Calculated properties

At the r²SCAN level, the (101) surface plane of tetragonal AgZr2Mg (space group P4mm, no. 99) (Ag termination above Mg and, on the other side, Zr termination above Zr and Mg) shows a mean surface excess energy per unit area of 1.57 J/m^2 and a tensile surface stress averaged over both faces and all in-plane directions of 1.5 N/m.